Simulation summary

crystal, space group, system, functional, result
La2Rh7, "P63/mmc, hexagonal", -, r2SCAN, distance between nearest rhodium atoms 2.62 angstrom; La–Rh nearest-neighbor distance 3.04 angstrom
Hf3ZrSe3Te5, "P3m1, trigonal", "Bi substitutional on Te (Bi_Te) (site 1 of 5), 1 in 20", HSE06+D3(BJ), density of states within about 0.4 eV of the Fermi energy 0.156 states/eV per atom